Simulation summary

MACE-MPA-0 (machine-learned potential) gives Ta4Os2NiPdSn4 in I-4 a K0 of 178 GPa.